Crystal; Symmetry; Case; Method; Result
C₆H₄ClNO; P2₁; (100) in-plane biaxial strain of +2%, no out-of-plane cell relaxation; r²SCAN+D3(BJ); "strain energy 0.646 meV/atom; half-trace of the in-plane stress tensor (compression negative) 0.369 GPa"
ordered Cu₂ZrTe₂.₅S₀.₅; Cm; (001) in-plane biaxial strain of +4.5%, no out-of-plane cell relaxation; r2SCAN; "strain energy 33.26 meV/atom; half-trace of the in-plane stress tensor (compression negative) 4.445 GPa"
GeSe₂O₆; P2₁/c; (100) in-plane biaxial strain of +1%, no out-of-plane cell relaxation; PBEsol; "strain energy 0.683 meV/atom; half-trace of the in-plane stress tensor (compression negative) 0.769 GPa"
ordered Cd₀.₅Zn₀.₅Te; Pmc2₁; strained +1.5% in shear between [100] and [001]; Stillinger-Weber (force field); "strain energy 0.392 meV/atom; shear stress τ 0.273 GPa"